First-principles data

At the PET-OMATPES (a learned potential that was trained on r2SCAN), at its own relaxed structure and not DFT's level, PbCl2-type S2Th in Pnma shows a cell volume (Z = 4) of 271.1 Å³.
At the GGA-PBEsol level, BiIn3S6 in P21/m shows a cell volume of 459.6 Å³, a number of atoms in the cell of 20 and a volume per atom of 22.98 Å³.